Calculations on the yttrium gold selenide YAuSe2 in C2/m with HSE06 yield a lowest optical phonon at the zone centre (negative if imaginary) of 55.10 cm⁻¹.
Calculations on intermetallic Nb2TaMo3 in P2/m with PBEsol yield a lowest optical phonon at the zone centre (negative if imaginary) of 107.8 cm⁻¹, an electron-phonon coupling constant λ of 0.317 and an electrons' mean free path at 300 K of 13.35 nm.
With r2SCAN, we obtain for PbVAsO6 in P312 (remark: doubtful) a lowest optical phonon at the zone centre (negative if imaginary) of -122.8 cm⁻¹.
Calculations on PtS3SnTe in P3m1 with r2SCAN+D3(BJ) yield a lowest optical phonon at the zone centre (negative if imaginary) of 27.90 cm⁻¹.
With optB88-vdW, we obtain for the hafnium titanium indium carbide HfTi2InC in P4/mmm a lowest optical phonon at the zone centre (negative if imaginary) of 113.2 cm⁻¹.
Calculations on intermetallic MgScCuSn in F-43m with r2SCAN yield a lowest optical phonon at the zone centre (negative if imaginary) of 78.83 cm⁻¹, an electron-phonon coupling constant λ of 0.421 and an electrons' mean free path at 300 K of 6.901 nm.
Calculations on CaWO4 (calcium tungstate) in P2/c (-0.8% biaxial strain in the (100) plane) with PBEsol yield a lowest optical phonon at the zone centre (negative if imaginary) of 78.25 cm⁻¹, a mean electronic relative permittivity of 4.244 and a long-wavelength refractive index (mean over directions) of 2.060. In the lab, unstrained CaWO4 (I41/a) shows an electronic permittivity of 3.4 (in the basal plane). In the lab, unstrained CaWO4 (scheelite, I41/a) shows a refractive index of 1.918 (at 589 nm).
Calculations on TiAuAl in F-43m with MACE-MPA-0 (machine-learned potential) yield a lowest optical phonon at the zone centre (negative if imaginary) of 175.9 cm⁻¹.